GaSb/ZnTe on GaSb(110); HSE06 + spin-orbit coupling (remark: this method failed a lab check: barrier for electrons); electron barrier from the first layer into the second: 0.578 eV [lab value: the interface of GaSb with ZnTe: conduction band offset = 1.25 eV (in size, crystalline ZnTe on GaSb(110), photoemission)]
PbSnO₃/SrₓPb₁₋ₓSnO₃ (x = 0.5) (substrate: PbSnO₃(001)); a dielectric-dependent hybrid + spin-orbit coupling (remark: this method failed a lab check: barrier for electrons); electron barrier from the first layer into the second: 0.114 eV
In₀.₁₈₇₅Ga₀.₈₁₂₅As₀.₂₅Sb₀.₇₅/In₀.₁₂₅Al₀.₈₇₅As₀.₁₈₇₅Sb₀.₈₁₂₅ (substrate: GaSb(001)); HSE06 + spin-orbit coupling; electron barrier from the first layer into the second: 0.780 eV; hole barrier from the first layer into the second: 0.393 eV; calculated first layer's gap: 0.313 eV; calculated second layer's gap: 1.49 eV
Cd₀.₉₃₇₅Mg₀.₀₆₂₅S₀.₁₈₇₅Se₀.₆₈₇₅Te₀.₁₂₅/CdSe (substrate: GaSb(001)); HSE06 + spin-orbit coupling; electron barrier from the first layer into the second: -0.122 eV; hole barrier from the first layer into the second: 0.110 eV; calculated first layer's gap: 1.400 eV; calculated second layer's gap: 1.388 eV